We ran DFT (PBEsol) on calcium trisulfide (Aea2) and found that its electron band mass is 0.62 m0.
When YAgSe2 (P-421m) is calculated with TASK, the electron band mass is 0.40 m0.
When Pb2BiNbO6 (R3) is calculated with optB88-vdW, the electron band mass is 0.94 m0.
When BaLaCuS3 (Pnma) is calculated with r2SCAN meta-GGA, the electron band mass is 0.67 m0.
We ran r2SCAN meta-GGA on Cs3Ca(AsO4)2 (C2/m) and found that its electron band mass is 3.90 m0.
When BaSrGe (F-43m) is calculated with TASK, the electron band mass is 0.92 m0.
We ran r2SCAN meta-GGA on RbCu2H3 (Cmcm) and found that its electron band mass is 0.45 m0.
We ran r2SCAN meta-GGA on K2Hf(BO3)2 (R-3m) and found that its electron band mass is 0.92 m0.